Computed values

B (Pnnm), Al substitutional (Al(B)), Wyckoff position 4g (0.33, 0.98, 0)
functional: r2SCAN with HSE06 band edges
emission width at 300 K (electron capture at charge +1): 0.33 eV

PbTiO3 (C2/c), Cl dopant on an O site (Cl(O)), on the 8f position with (x, y, z) = (0.14, 0.22, 0.85)
functional: r2SCAN with HSE06 band edges
emission width at 300 K (hole capture at charge 0): 0.60 eV